With DFT-r2SCAN, we obtain for Sc6CuTeSe (P-6) a cell volume V of 188.0 Å³ and a number of atoms in the cell of 9.